DFT results

Within PBEsol, sodium silicide (space group #15) is found to have a unit cell volume (32 atoms) of 736.2 Å³.